Simulation summary

| formula | space group | system | functional | remark | result |
|---|---|---|---|---|---|
| orthorhombic CdZn4Te4S | Imm2, orthorhombic | holes in the valence band | HSE06+SOC | - | Seebeck coefficient at 600 K (doping 1e+18 per cm³) 525 μV/K; Seebeck coefficient at 600 K (doping 1e+19 per cm³) 331 μV/K; Seebeck coefficient at 600 K (doping 1e+20 per cm³) 159 μV/K; Seebeck coefficient at 600 K (doping 1e+21 per cm³) 54 μV/K |
| double perovskite Ba2CaTeO6 | - | holes in the valence band | HSE06+SOC | - | Seebeck coefficient at 600 K (doping 1e+18 per cm³) 820 μV/K; Seebeck coefficient at 600 K (doping 1e+19 per cm³) 622 μV/K; Seebeck coefficient at 600 K (doping 1e+20 per cm³) 424 μV/K; Seebeck coefficient at 600 K (doping 1e+21 per cm³) 227 μV/K |
| tetragonal cesium mercury fluoride (Cs2HgF4) | I4/mmm, tetragonal | holes in the valence band | HSE06+SOC | - | Seebeck coefficient at 600 K (doping 1e+18 per cm³) 728 μV/K; Seebeck coefficient at 600 K (doping 1e+19 per cm³) 530 μV/K; Seebeck coefficient at 600 K (doping 1e+20 per cm³) 339 μV/K; Seebeck coefficient at 600 K (doping 1e+21 per cm³) 181 μV/K |
| tetragonal lanthanum magnesium oxide (La2MgO4) | I4/mmm, tetragonal | holes in the valence band | r2SCAN+SOC | - | Seebeck coefficient at 600 K (doping 1e+18 per cm³) 760 μV/K; Seebeck coefficient at 600 K (doping 1e+19 per cm³) 562 μV/K; Seebeck coefficient at 600 K (doping 1e+20 per cm³) 364 μV/K; Seebeck coefficient at 600 K (doping 1e+21 per cm³) 177 μV/K |
| Pd3P2S8 | P-3m1 | holes | r2SCAN+SOC | - | Seebeck coefficient at 600 K (doping 1e+18 per cm³) 688 μV/K; Seebeck coefficient at 600 K (doping 1e+19 per cm³) 491 μV/K; Seebeck coefficient at 600 K (doping 1e+20 per cm³) 298 μV/K; Seebeck coefficient at 600 K (doping 1e+21 per cm³) 135 μV/K |
| trigonal barium indium aluminum fluoride (BaInAlF6) | P3m1, trigonal | holes in the valence band | HSE06+SOC | - | Seebeck coefficient at 600 K (doping 1e+18 per cm³) 773 μV/K; Seebeck coefficient at 600 K (doping 1e+19 per cm³) 575 μV/K; Seebeck coefficient at 600 K (doping 1e+20 per cm³) 378 μV/K; Seebeck coefficient at 600 K (doping 1e+21 per cm³) 187 μV/K |
| rhombohedral La2OSeF2 | R-3m, rhombohedral | holes in the valence band | r2SCAN+SOC | - | Seebeck coefficient at 600 K (doping 1e+18 per cm³) 629 μV/K; Seebeck coefficient at 600 K (doping 1e+19 per cm³) 432 μV/K; Seebeck coefficient at 600 K (doping 1e+20 per cm³) 240 μV/K; Seebeck coefficient at 600 K (doping 1e+21 per cm³) 96 μV/K |
| double perovskite Ca2LuNbO6 | - | electrons in the conduction band | r2SCAN+SOC | - | Seebeck coefficient at 600 K (doping 1e+18 per cm³) -717 μV/K; Seebeck coefficient at 600 K (doping 1e+19 per cm³) -520 μV/K; Seebeck coefficient at 600 K (doping 1e+20 per cm³) -330 μV/K; Seebeck coefficient at 600 K (doping 1e+21 per cm³) -165 μV/K |
| monoclinic lithium tetrachlorogallate | P2_1/c, monoclinic | electrons in the conduction band | r2SCAN+SOC | - | Seebeck coefficient at 600 K (doping 1e+18 per cm³) -542 μV/K; Seebeck coefficient at 600 K (doping 1e+19 per cm³) -345 μV/K; Seebeck coefficient at 600 K (doping 1e+20 per cm³) -162 μV/K; Seebeck coefficient at 600 K (doping 1e+21 per cm³) -49 μV/K |
| monoclinic silver platinum fluoride (AgPtF5) | C2/c, monoclinic | electrons in the conduction band | r2SCAN+SOC | The undoped crystal's own electrons and holes change the coefficient by 10 μV/K or more up to 10¹⁹ per cm³ at 600 K and up to 10²⁰ at 900 K, and the second set's often at heavier doping and lower temperature too. Those values hang on the gap, and on giving electrons and holes the same relaxation time. r2SCAN usually makes a gap too narrow. HSE06 gives these bands a gap of 1.82 eV | Seebeck coefficient at 600 K (doping 1e+18 per cm³) -410 μV/K; Seebeck coefficient at 600 K (doping 1e+19 per cm³) -472 μV/K; Seebeck coefficient at 600 K (doping 1e+20 per cm³) -384 μV/K; Seebeck coefficient at 600 K (doping 1e+21 per cm³) -184 μV/K |
| monoclinic indium thorium bromide (In2ThBr6) | C2/c, monoclinic | electrons in the conduction band | r2SCAN+SOC | - | Seebeck coefficient at 600 K (doping 1e+18 per cm³) -719 μV/K; Seebeck coefficient at 600 K (doping 1e+19 per cm³) -521 μV/K; Seebeck coefficient at 600 K (doping 1e+20 per cm³) -322 μV/K; Seebeck coefficient at 600 K (doping 1e+21 per cm³) -124 μV/K |
| tetragonal La3Ta2N5Se2 | I4/mmm, tetragonal | electrons in the conduction band | HSE06+SOC | - | Seebeck coefficient at 600 K (doping 1e+18 per cm³) -451 μV/K; Seebeck coefficient at 600 K (doping 1e+19 per cm³) -254 μV/K; Seebeck coefficient at 600 K (doping 1e+20 per cm³) -71 μV/K |
| monoclinic Cu2CdGeTe3S | Cm, monoclinic | electrons in the conduction band | r2SCAN+SOC | The undoped crystal's own electrons and holes change the coefficient by 10 μV/K or more up to 10¹⁸ per cm³ at 300 K, up to 10¹⁹ at 600 K and up to 10¹⁹ at 900 K, and the second set's often at heavier doping and lower temperature too. Those values hang on the gap, and on giving electrons and holes the same relaxation time. r2SCAN usually makes a gap too narrow. HSE06 gives these bands a gap of 0.66 eV | Seebeck coefficient at 600 K (doping 1e+18 per cm³) -96 μV/K; Seebeck coefficient at 600 K (doping 1e+19 per cm³) -196 μV/K; Seebeck coefficient at 600 K (doping 1e+20 per cm³) -109 μV/K |
| marcasite-type ruthenium diarsenide | - | holes in the valence band | r2SCAN+SOC | The undoped crystal's own electrons and holes change the coefficient by 10 μV/K or more up to 10¹⁸ per cm³ at 600 K and up to 10²⁰ at 900 K, and the second set's often at heavier doping and lower temperature too. Those values hang on the gap, and on giving electrons and holes the same relaxation time. r2SCAN usually makes a gap too narrow. HSE06 gives these bands a gap of 0.97 eV | Seebeck coefficient at 600 K (doping 1e+18 per cm³) 464 μV/K; Seebeck coefficient at 600 K (doping 1e+19 per cm³) 518 μV/K; Seebeck coefficient at 600 K (doping 1e+20 per cm³) 332 μV/K; Seebeck coefficient at 600 K (doping 1e+21 per cm³) 170 μV/K |
| rhombohedral Ba2PCl | R-3m, rhombohedral | holes in the valence band | r2SCAN+SOC | The undoped crystal's own electrons and holes change the coefficient by 10 μV/K or more up to 10¹⁸ per cm³ at 900 K, and the second set's often at heavier doping and lower temperature too. Those values hang on the gap, and on giving electrons and holes the same relaxation time. r2SCAN usually makes a gap too narrow. HSE06 gives these bands a gap of 1.81 eV | Seebeck coefficient at 600 K (doping 1e+18 per cm³) 826 μV/K; Seebeck coefficient at 600 K (doping 1e+19 per cm³) 628 μV/K; Seebeck coefficient at 600 K (doping 1e+20 per cm³) 430 μV/K; Seebeck coefficient at 600 K (doping 1e+21 per cm³) 235 μV/K |
| CdCl2-type nickel(IV) oxide | - | electrons in the conduction band | HSE06+SOC | - | Seebeck coefficient at 600 K (doping 1e+18 per cm³) -733 μV/K; Seebeck coefficient at 600 K (doping 1e+19 per cm³) -535 μV/K; Seebeck coefficient at 600 K (doping 1e+20 per cm³) -338 μV/K; Seebeck coefficient at 600 K (doping 1e+21 per cm³) -156 μV/K |
| orthorhombic SrCaMgSbP | Cmc2_1, orthorhombic | electrons in the conduction band | HSE06+SOC | - | Seebeck coefficient at 600 K (doping 1e+18 per cm³) -491 μV/K; Seebeck coefficient at 600 K (doping 1e+19 per cm³) -296 μV/K; Seebeck coefficient at 600 K (doping 1e+20 per cm³) -129 μV/K; Seebeck coefficient at 600 K (doping 1e+21 per cm³) -51 μV/K |
| orthorhombic barium strontium magnesium antimonide (BaSrMgSb2) | Cmc2_1, orthorhombic | electrons in the conduction band | HSE06+SOC | - | Seebeck coefficient at 600 K (doping 1e+18 per cm³) -462 μV/K; Seebeck coefficient at 600 K (doping 1e+19 per cm³) -268 μV/K; Seebeck coefficient at 600 K (doping 1e+20 per cm³) -104 μV/K |
| orthorhombic calcium zinc oxide (Ca3ZnO4) | Cmmm, orthorhombic | electrons in the conduction band | HSE06+SOC | - | Seebeck coefficient at 600 K (doping 1e+18 per cm³) -452 μV/K; Seebeck coefficient at 600 K (doping 1e+19 per cm³) -258 μV/K; Seebeck coefficient at 600 K (doping 1e+20 per cm³) -97 μV/K |
| tetragonal silver beryllium tin sulfide (Ag2BeSnS4) | I-42m, tetragonal | electrons in the conduction band | HSE06+SOC | - | Seebeck coefficient at 600 K (doping 1e+18 per cm³) -407 μV/K; Seebeck coefficient at 600 K (doping 1e+19 per cm³) -218 μV/K; Seebeck coefficient at 600 K (doping 1e+20 per cm³) -90 μV/K |
| triclinic yttrium copper tungsten oxide (YCuW2O8) | P-1, triclinic | electrons in the conduction band | r2SCAN+SOC | The undoped crystal's own electrons and holes change the coefficient by 10 μV/K or more up to 10¹⁸ per cm³ at 900 K, and the second set's often at heavier doping and lower temperature too. Those values hang on the gap, and on giving electrons and holes the same relaxation time. r2SCAN usually makes a gap too narrow. HSE06 gives these bands a gap of 2.35 eV | Seebeck coefficient at 600 K (doping 1e+18 per cm³) -709 μV/K; Seebeck coefficient at 600 K (doping 1e+19 per cm³) -511 μV/K; Seebeck coefficient at 600 K (doping 1e+20 per cm³) -314 μV/K; Seebeck coefficient at 600 K (doping 1e+21 per cm³) -129 μV/K |
| triclinic BaAu2SnSe3S | P1, triclinic | electrons in the conduction band | HSE06+SOC | - | Seebeck coefficient at 600 K (doping 1e+18 per cm³) -527 μV/K; Seebeck coefficient at 600 K (doping 1e+19 per cm³) -335 μV/K; Seebeck coefficient at 600 K (doping 1e+20 per cm³) -179 μV/K; Seebeck coefficient at 600 K (doping 1e+21 per cm³) -82 μV/K |
| C10H16Ag2I4N4 | P-1 | holes | r2SCAN+SOC | - | Seebeck coefficient at 600 K (doping 1e+18 per cm³) 679 μV/K; Seebeck coefficient at 600 K (doping 1e+19 per cm³) 481 μV/K; Seebeck coefficient at 600 K (doping 1e+20 per cm³) 282 μV/K; Seebeck coefficient at 600 K (doping 1e+21 per cm³) 82 μV/K |
| tetragonal silver indium aluminum selenide (Ag3InAl2Se6) | I-4, tetragonal | holes in the valence band | HSE06+SOC | - | Seebeck coefficient at 600 K (doping 1e+18 per cm³) 643 μV/K; Seebeck coefficient at 600 K (doping 1e+19 per cm³) 446 μV/K; Seebeck coefficient at 600 K (doping 1e+20 per cm³) 259 μV/K; Seebeck coefficient at 600 K (doping 1e+21 per cm³) 109 μV/K |